According to r²SCAN+U, Dy2Co(SO4)2(TeO3)2 [P-1] has a θCW without 4f moments of -2.1 K.